Within r2SCAN, vacancy-ordered double perovskite rubidium hexabromostannate is found to have a unit cell volume (Z = 4) of 1245 Å³.
Within r2SCAN, Y3Mg9Ag2 in Immm is found to have a unit cell volume (28 atoms) of 667.8 Å³.
KTP-type thallium titanyl phosphate was studied in PBE, where its unit cell volume equals 922.9 Å³ and its number of atoms in the cell equals 64.
Within r2SCAN, Ti3AlC2 in P63/mmc is found to have a unit cell volume of 152.0 Å³, a number of formula units Z of 2 and a volume per atom of 12.67 Å³.
TiTaN2 in P-3m1 was studied in PBEsol, where its unit cell volume equals 40.51 Å³ and its number of atoms in the cell equals 4.
In12Ga4BiP15 in I-43m was studied in r2SCAN, where its unit cell volume (64 atoms) equals 1598 Å³ and its volume per atom equals 24.97 Å³.
cubic perovskite potassium tin iodide was studied in PBEsol, where its unit cell volume (5 atoms) equals 231.2 Å³.
TiTa2O6 in P42/mnm was studied in r2SCAN, where its unit cell volume (18 atoms) equals 208.4 Å³.
Cs3AgGe4 in P-4m2 was studied in r2SCAN, where its unit cell volume equals 305.5 Å³ and its number of atoms in the cell equals 8.
Within PBEsol, zinc thiogallate in P-42m is found to have a unit cell volume of 141.3 Å³ and a number of atoms in the cell of 7.
Within PBE, Pb2TiRuO6 in I4/m is found to have a unit cell volume of 250.6 Å³ and a number of atoms in the cell of 20.
Cd6HfO8 in Fm-3m was studied in r2SCAN, where its unit cell volume equals 827.3 Å³ and its number of formula units Z equals 4.